At the DFT-HSE06 level, barium zinc oxide (No. 152) shows a calculated lowest direct bandgap of 3.96 eV and a calculated Eg^SOC of 3.93 eV.

At the DFT-HSE06 level, K2CuCl3 (Pnma) shows a calculated lowest direct bandgap of 4.07 eV and a calculated Eg^SOC of 4.01 eV.

At the DFT-HSE06 level, Na3Fe(NH3)(CN)5·7H2O (P-1) shows a calculated lowest direct bandgap of 5.56 eV and a calculated Eg^SOC of 5.50 eV.

According to r2SCAN+U, UAg3Br2F6 (No. 12) has a calculated lowest direct bandgap of 1.98 eV and a calculated Eg^SOC of 1.76 eV.

At the DFT-HSE06 level, SnHgRa2 (No. 225) shows a calculated lowest direct bandgap of 0.80 eV.

According to DFT-HSE06, Sr2AcCoO5 (I4/mcm) has a calculated lowest direct bandgap of 2.70 eV and a calculated Eg^SOC of 2.70 eV.

According to DFT-HSE06, PuAgNaI6 (No. 149) has a calculated lowest direct bandgap of 0.85 eV.

According to DFT-r2SCAN, MoCrBiNaO8 (No. 82) has a calculated lowest direct bandgap of 2.25 eV and a calculated Eg^SOC of 2.01 eV.

According to r2SCAN+rVV10, In2Be2HgCl6 (No. 2) has a calculated lowest direct bandgap of 2.36 eV and a calculated Eg^SOC of 1.89 eV.

According to DFT-HSE06, Hg2KRb2F7 (No. 139) has a calculated lowest direct bandgap of 4.66 eV, a calculated Eg^SOC of 2.90 eV and a calculated direct band gap with SOC of 4.54 eV.

According to DFT-r2SCAN, NbCuO4 (No. 2) has a calculated lowest direct bandgap of 0.78 eV.

At the DFT-HSE06 level, GaCuIrTa (No. 216) shows a calculated lowest direct bandgap of 1.76 eV, a calculated Eg^SOC of 0.96 eV and a calculated direct band gap with SOC of 1.55 eV.